DFT results

r2SCAN run on 2H delafossite CuYO2 finished: magnetic moment per formula unit = 0.00 μB
r2SCAN+rVV10 run on monoclinic Sr2O2Br3 (C2/m, monoclinic) finished: magnetic moment per formula unit = 0.00 μB
r2SCAN+rVV10 run on Cs4CuGaTe4 (I222) finished: magnetic moment per formula unit = 0.00 μB
r2SCAN run on NaBO2 (R-3c) finished: magnetic moment per formula unit = 0.00 μB